We ran r2SCAN+rVV10 on uranium(IV) phosphite (#164) and found that its cell volume V is 148.9 Å³ and its number of formula units Z is 1.